| crystal | symmetry | case | functional | acceptor charge transition level referenced to the VBM [eV] | min(E_T − E_V, E_C − E_T) for the deepest defect level [eV] | defect luminescence band maximum [eV] | classical energy barrier to non-radiative capture at the defect [eV] |
|---|---|---|---|---|---|---|---|
| digallium tritelluride (Ga2Te3) | No. 9 | Cr at the Ga position (Cr_Ga) | r2SCAN+rVV10, against HSE06's band edges | 0.42 | 0.42 | 0.77 | 0.92 |